Computed values

- monoclinic Sr2Pd2Bi intermetallic (C2/c): r2SCAN+rVV10 formation energy from the elements -0.8 eV/atom